| formula | symmetry | system | method | remark | result |
|---|---|---|---|---|---|
| MgSc2O4 | Fd-3m, cubic | - | DFT-r2SCAN | - | volume per atom 11.9 Å^3/atom |
| ordered In0.25Ga0.75N | P-43m, cubic | uniaxial [110] strain of +2% | GFN1-xTB (tight binding) | - | volume per atom 13.9 Å^3/atom |
| Rb2Cd2SbBi | P4mm, tetragonal | - | DFT-HSE06 | - | calculated band gap 0.00 eV |
| Mg2ZnTe3 | Cc, monoclinic | - | DD-r²SCANH with spin-orbit coupling | - | DD-r²SCANH direct–fundamental gap difference E_g,dir − E_g 0.00 eV |
| KTlCdF4 | I4mm, tetragonal | - | DFT-r2SCAN | - | in-plane electron effective mass m*_ab 0.52 m_0; electron effective mass along c 15 m_0 |
| Fe2Pd2Ni5 | C2/m | +1.5% biaxial strain in the (010) plane | DFT-PBEsol | - | calculated band gap 0.00 eV |
| Co5Ga4Te2 | R-3m, rhombohedral | - | DFT-r2SCAN | - | density 8.09 g/cc; cohesive energy per atom 3.72 eV per atom; density of states at the Fermi level 0.436 per eV per atom |
| Cs3LaSm2Te6 | C2/m, monoclinic | - | r²SCAN+rVV10 | 4f levels left out | E_hull 1 meV per atom; density 5.41 g/cc; spin-orbit-corrected formation energy per atom -1.693 eV per atom |
| Ba2MnB2O6 | C2/m, monoclinic | ferromagnetic order | DFT-HSE06 | - | calculated band gap 4.70 eV |
| BaMgZnGa | R3m | - | DFT-r2SCAN | - | reflectance at a wavelength of 450 nm 53 %; reflectance at a wavelength of 550 nm 49 %; reflectance at a wavelength of 633 nm 55 %; reflectance at a wavelength of 650 nm 55 % |
| rocksalt strontium monotelluride | Fm-3m, cubic | V(Sr) center | r²SCAN+rVV10 with HSE06 band edges | - | unpaired electron number in the q = -1 state 1; unpaired electron number in the q = -2 state 0.00 |
| PtInTeO6 | P42nm, tetragonal | - | DFT-r2SCAN | - | wavelength of the dip in reflectivity 700 nm; reflectance at the dip minimum 14 % |
| Co3Ni8 | C2/m | - | DFT-r2SCAN | - | Ni–Ni nearest-neighbor distance 2.43 Å; Co–Co nearest-neighbor distance 2.44 Å; Co–Ni nearest-neighbor distance 2.45 Å |
| ScVC2 | P63/mmc, hexagonal | - | DFT-r2SCAN | - | free-carrier plasma frequency 4.52 eV; root mean square (RMS) electron velocity on the Fermi surface 4.98 ×10⁵ m/s; ρ_0λ product 12.6 ×10⁻¹⁶ Ω m²; smallest intraband plasma frequency 3.68 eV; maximum plasma frequency 4.88 eV; resistivity–mean free path product along the best axis 10.5 ×10⁻¹⁶ Ω m² |
| BaGa4Ge3 | P4/mmm, tetragonal | - | DFT-r2SCAN | - | modulus of the gallium nuclear quadrupole coupling e²Qq/h 27.4 MHz; highest Ga NQR frequency 13.9 MHz |
| silver aluminium oxide | P63/mmc, hexagonal | Ti(Al) center | r²SCAN with HSE06 band edges | further charges may be stable | E_ZPL (hole capture, initial charge 0) 2.23 eV; E_rel (h⁺ capture at q = 0) 0.37 eV; mean energy of the phonons coupled to hole capture by a centre of charge 0 77 meV; lower-bound estimate of the Huang–Rhys parameter S for hole trapping in charge state 0 4.8; classical NMP hole-capture barrier (initial charge state 0) 2.36 eV; PL band maximum ħω_max for radiative capture of a VBM hole in charge state 0 1.87 eV |
| SrAg2GaGe | Imm2, orthorhombic | - | DFT-r2SCAN | - | reflectance at a wavelength of 450 nm 57 %; reflectance at a wavelength of 550 nm 51 %; reflectance at a wavelength of 633 nm 50 %; reflectance at a wavelength of 650 nm 49 % |
| TlCuSn2S4 | Cmcm, orthorhombic | - | DFT-r2SCAN | - | solar energy absorption of an opaque layer 61 %; visible light transmittance of a 10 nm film 59 %; width of the energy range where the principal components of Re ε differ in sign 0.00 eV; mean ε2 over 800–2500 nm (interband only, no Drude term) 21 |
| Hf2ZrFe9 | R-3m, rhombohedral | - | DFT-r2SCAN | - | slope of ln(magnetic moment) vs. ln(volume) 0.90; bulk modulus of elasticity 160 GPa |
| HfSc2PdCu2Zn3 | Amm2, orthorhombic | (001) in-plane biaxial strain of +1.5% | DFT-r2SCAN | - | volume per atom 16.5 Å^3/atom |
| Rb2ZnF2I2 | I4/mmm, tetragonal | - | DD-r²SCANH | - | calculated band gap 5.22 eV |
| ordered In0.625Al0.375P | Cm, monoclinic | - | DFT-HSE06 | - | calculated band gap 2.18 eV |
| Ti4C3N | Pm-3m | at 600 K | DFT-r2SCAN | - | 100 × F_cubic/F_harmonic at classical thermal displacements 13; 4ph percentage of the scattering rate of heat-carrying modes 6; off-diagonal contribution to lattice thermal conductivity in percent 2 |
| Zr2CuAl8 | P4/mmm | - | DFT-PBEsol | - | volume per atom 16.6 Å^3/atom |
| La2PdPtO6 | C2/m, monoclinic | - | DFT-r2SCAN | - | avg. Bader charge (La) 2.14 e; avg. Bader charge (Pd) 0.85 e; avg. Bader charge (Pt) 1.56 e; avg. Bader charge (O) -1.12 e |
| ordered Zn0.25Cd0.75O | P-43m, cubic | - | PET-MAD-S 1.6 (machine-learned potential) | - | volume per atom 15.0 Å^3/atom |
| Zr6IrBi2 | P-62m, hexagonal | - | TM | - | formation energy per atom -0.56 eV per atom |
| KBaO(OH) | Cmcm, orthorhombic | - | r²SCAN+rVV10 | - | E_exf per unit area 20.8 meV/Å² |
| Mg5In3 | Cmmm, orthorhombic | - | DFT-r2SCAN | - | volume-specific absorption cross-section σ_abs/V of a small sphere in H₂O (400–700 nm) 5.9 μm²/μm³; volume-specific absorption cross-section σ_abs/V of a small sphere in H₂O (700–1350 nm) 2.1 μm²/μm³ |
| Sr4Pd2Ag3 | C2/m, monoclinic | - | DFT-r2SCAN | - | electron occupation of the 4d subshell per palladium atom 9.7; E_F-referenced center of mass of the occupied Pd 4d partial DOS -2.64 eV; electron occupation of the 4d subshell per silver atom 9.9; E_F-referenced center of mass of the occupied Ag 4d partial DOS -4.84 eV |
| CsNaTe | P4/nmm, tetragonal | F(Te) center | r²SCAN+rVV10 with HSE06 band edges | - | E_ZPL (hole capture, initial charge 0) 2.10 eV; E_rel (h⁺ capture at q = 0) 0.46 eV; mean energy of the phonons coupled to hole capture by a centre of charge 0 21 meV; lower-bound estimate of the Huang–Rhys parameter S for hole trapping in charge state 0 21.6; classical NMP hole-capture barrier (initial charge state 0) 1.46 eV; PL band maximum ħω_max for radiative capture of a VBM hole in charge state 0 1.64 eV |
| La3SbO3 | C2/m, monoclinic | Cl(O) center, site multiplicity 4, Wyckoff letter i, coordinates 0.06, 0, 0.2 | DFT-HSE06 | - | charge-state transition level (+/0) referenced to the VBM 0.58 eV; donor ionization energy (+/0) 0.72 eV |